Computed values

According to DFT-r2SCAN, Hf6CoBi2 intermetallic [P-62m] has a mean Bader charge (Hf) of 0.92 e, a mean Bader charge (Co) of -2.19 e and a mean Bader charge (Bi) of -1.65 e.
According to DFT-r2SCAN, LuCd2SbO6 [R3] has a mean Bader charge (Lu) of 2.23 e, a mean Bader charge (Cd) of 1.31 e, a mean Bader charge (Sb) of 3.07 e and a mean Bader charge (O) of -1.32 e.
At the DFT-r2SCAN level, V5Mo3 intermetallic [Cmmm] shows a mean Bader charge (V) of 0.41 e and a mean Bader charge (Mo) of -0.68 e.
According to DFT-r2SCAN, TiPd2Cu intermetallic [I4/mmm] has a mean Bader charge (Ti) of 1.54 e, a mean Bader charge (Pd) of -0.72 e and a mean Bader charge (Cu) of -0.11 e.
According to r2SCAN+U, the potassium cerium copper fluoride KCeCu2F8 [I422] has a mean Bader charge (K) of 0.90 e, a mean Bader charge (Ce) of 2.45 e, a mean Bader charge (Cu) of 1.35 e and a mean Bader charge (F) of -0.76 e.
At the DFT-r2SCAN level, AgZr2TeO8 [C2/m] shows a mean Bader charge (Ag) of 1.10 e, a mean Bader charge (Zr) of 2.71 e, a mean Bader charge (Te) of 3.52 e and a mean Bader charge (O) of -1.25 e.
At the r2SCAN+rVV10 level, the potassium magnesium zirconium selenide K2MgZr2Se6 [C2/m] shows a mean Bader charge (K) of 0.81 e, a mean Bader charge (Mg) of 1.69 e, a mean Bader charge (Zr) of 2.09 e and a mean Bader charge (Se) of -1.25 e.
At the DFT-r2SCAN level, NaBa4Ga2B8O18Br3 [P42nm] shows a mean Bader charge (Na) of 0.90 e, a mean Bader charge (Ba) of 1.65 e, a mean Bader charge (Ga) of 1.98 e, a mean Bader charge (B) of 2.42 e, a mean Bader charge (O) of -1.58 e and a mean Bader charge (Br) of -0.77 e.